According to PBEsol+DMFT at 600 K with a fixed double counting, paramagnetic, V6AsP (F4132) (double counting: fixed, bands: pbesol, kelvin: 600) has a DMFT gap in the paramagnetic phase of 0.0 eV, a DMFT mass renormalization of 1.20, a Sommerfeld parameter γ per f.u. in dynamical mean-field theory (DMFT) of 10.4 mJ/(mol K²), a largest PM-state long-lived site magnetic moment along one axis calculated with DMFT of 0.10 μB and a maximum root-mean-square z component of the instantaneous local moment in DMFT of 1.84 μB. At the r²SCAN+SOC level, Cu2SnS3 (Cc) (remark: The undoped crystal's own electrons and holes change the coefficient by 10 μV/K or more up to 10¹⁹ per cm³ at 300 K, up to 10²⁰ at 600 K and up to 10²⁰ at 900 K, and the second set's often at heavier doping and lower temperature too. Those values, of which some even have their sign reversed, hang on the gap, and on giving electrons and holes the same relaxation time. r2SCAN usually makes a gap too narrow. HSE06 gives these bands a gap of 0.57 eV) shows a σ3/τ (undoped, 300 K) of 0.55 ×10¹⁸ per Ω m s, a σ3/τ (undoped, 600 K) of 1.8 ×10¹⁸ per Ω m s and a σ3/τ (undoped, 900 K) of 3.6 ×10¹⁸ per Ω m s. At the r2SCAN level, CuCa2NSe (P4/mmm) shows a highest polar longitudinal optical phonon frequency of 732 cm^-1. According to HSE06, TiZrGe2Te2 (P4mm) has a calculated Eg (with SOC) of 0.00 eV. According to r2SCAN, Bi3Cd2Mg2K (R-3m) has a D_calc of 5.989 g/cm3, an average distance from each atom to its closest neighbor of 2.990 Å, a unit-cell parameter a of 4.846 Å, a c-axis length of 38.42 Å and a Bi-site bond distance averaged over the first neighbor shell of 3.006 Å. According to r2SCAN, SnSiO3 (P2/c) has a tin phonon band centre of 121 cm^-1, a silicon phonon band centre of 586 cm^-1 and an oxygen phonon band centre of 480 cm^-1. According to r²SCAN+SOC, electrons in xenotime YPO4 (I41/amd) has an absolute Seebeck coefficient S(T = 600 K) at doping level N = 1e+18 cm⁻³ of -774 uV/K, an absolute Seebeck coefficient S(T = 600 K) at doping level N = 1e+19 cm⁻³ of -576 uV/K, an absolute Seebeck coefficient S(T = 600 K) at doping level N = 1e+20 cm⁻³ of -378 uV/K and an absolute Seebeck coefficient S(T = 600 K) at doping level N = 1e+21 cm⁻³ of -189 uV/K. At the r2SCAN level, AlFe4VSi2 (R-3m) (T/K = 600) shows a third- to second-order force ratio F3/F2 in percent at classical thermal displacements of 14, a 4ph percentage of the scattering rate of heat-carrying modes of 13 and a percent of lattice heat conduction due to interband phonon tunneling of 1. At the PBEsol level, Cd at the Ag position in AgRhTe4 (P2/m) (on 1 of 4 sublattice sites) shows a density of states within about 0.4 eV of the Fermi energy of 0.430 states/eV per atom. According to r2SCAN, GaInAg2GeO6 (C2) has an atomic volume of 14 Å^3/atom. At the r2SCAN level, Al2Pt2HfMg (P-3m1) shows an interband ε2 at 0.5 eV of 79, an interband ε2 at 0.75 eV of 41, an interband ε2 at 1 eV of 19, an interband ε2 at 1.25 eV of 12, an interband ε2 at 1.5 eV of 10 and an interband ε2 at 2 eV of 15. At the r²SCAN+SOC level, cadmium(II) telluride (Pmmn) shows a calculated energy band gap of 1.0 eV. In experiments on CdTe (cubic, F-43m), the band gap is 1.45 eV. According to PBEsol, Al3NPAs (P3m1) (biaxially strained by -0.5% in the (11-20) plane) has a lowest zone-center optical phonon frequency (negative if imaginary) of 73.06 cm^-1. At the r2SCAN level, WNF (P3) shows an atomic volume of 12 Å^3/atom. According to optB86b-vdW, Sn3S2Br2 (C2/m) has a D_calc of 4.84 g/cm3 and an energy relative to competing phases of 32 meV atom⁻¹. At the HSE06+SOC level, CuGePS (R3m) shows a largest principal hole effective mass of 1.1 mₑ, a hole density-of-states effective mass of 0.96 mₑ and a valence-band effective DOS at 300 K of 2.4e+19 per cm³. According to HSE06+SOC, In0.375Al0.125Ga0.5As0.8125P0.1875/InP on InP(001) has a conduction-band offset (InP minus In0.375Al0.125Ga0.5As0.8125P0.1875) of 0.017 eV, a valence-band offset (In0.375Al0.125Ga0.5As0.8125P0.1875 minus InP) of 0.397 eV, a calculated Eg(In0.375Al0.125Ga0.5As0.8125P0.1875) of 0.970 eV and a calculated Eg(InP) of 1.384 eV. At the r²SCAN+rVV10 level, MgH2Cl2 (C2/m) shows an average electron effective mass of 0.48 mₑ. According to r2SCAN, CuAlSiSe4 (I-4) (at 600 K) has a third- to second-order force ratio F3/F2 in percent at classical thermal displacements of 25, a 4ph percentage of the scattering rate of heat-carrying modes of 16 and a percent of lattice heat conduction due to interband phonon tunneling of 5. At the r2SCAN level, CuRhYGe2 (I-4m2) shows a DOS at the Fermi level of 0.66 per eV per atom. At the r²SCAN+U level, Ba2MgV2Si4O14 (P1) shows an elastic constant C24 of -9.0 GPa, an elastic constant C25 of -3.7 GPa, an elastic constant C26 of 6.5 GPa, an elastic constant C34 of 0.0 GPa, an elastic constant C35 of -5.4 GPa and an elastic constant C36 of 4.3 GPa. According to r²SCAN+rVV10 with HSE06 band edges, the cubic CaF2(111)/rhombohedral Bi2Te2Se(0001) heterojunction has a valence-band offset (CaF2 minus Bi2Te2Se) of -4.65 eV and a conduction-band offset (CaF2 minus Bi2Te2Se) of 4.55 eV. According to r²SCAN+rVV10, NiAs-type VTe (P63/mmc) has a D_calc of 6.58 g/cm3, an energy relative to competing phases of -61 meV atom⁻¹ and an energy of cohesion of 4.35 eV/atom. According to rMGGAC, Sn4Cu2Bi (R-3m) (remark: doubtful) has a density of states within about 0.2 eV of the Fermi energy of 0.432 states/eV per atom. At the r²SCAN+rVV10 level, a film of cubic TiC(100) on tetragonal SnO(001) (remark: this method failed a lab check: work of separation) shows a work of separation (WoS) of 0.44 J m⁻². At the r2SCAN level, AgCaAs (P-62m) shows an electric field gradient Vzz at Ca of 0.98 ×10²¹ V/m², an EFG asymmetry parameter η at the Ca site of 0.16, an unsigned quadrupole coupling constant (QCC) of Ca of 0.969 MHz, a highest Ca NQR frequency of 0.207 MHz, an electric field gradient Vzz at Ag of 2.75 ×10²¹ V/m² and an EFG asymmetry parameter η at the Ag site of 0.19. At the r2SCAN level, AlGa3Zn4 (C2/m) shows an interband ε2 at 3 eV of 11 and an interband ε2 at 5 eV of 2.5. At the Tersoff (force field) level, zinc monoxide (P63mc) (biaxially strained by +1% in the (11-20) plane) shows a lowest zone-center optical phonon frequency (negative if imaginary) of 29.04 cm^-1. At the r²SCAN+U level, MnYbF7 (P21) shows a ⟨V_Bader⟩(Yb) of 11.6 Å^3, a ⟨V_Bader⟩(Mn) of 6.2 Å^3 and a ⟨V_Bader⟩(F) of 13.7 Å^3. At the r2SCAN level, Ga4RuY (Pmma) shows an elastic constant C11 of 143 GPa, an elastic constant C12 of 83.6 GPa, an elastic constant C13 of 81.9 GPa, an elastic constant C22 of 164 GPa, an elastic constant C23 of 72.2 GPa and an elastic constant C33 of 175 GPa. According to r²SCAN+SOC, CuIrCoSi (F-43m) has an orbital moment μL of Si with magnetisation parallel to [110] of 0.000 μB. According to r2SCAN, Ga4CuCa5 (P4/mmm) has an elastic constant C11 of 63.7 GPa, an elastic constant C12 of 30.7 GPa, an elastic constant C13 of 31.6 GPa, an elastic constant C33 of 63.7 GPa, an elastic constant C44 of 38.0 GPa and an elastic constant C66 of 41.0 GPa.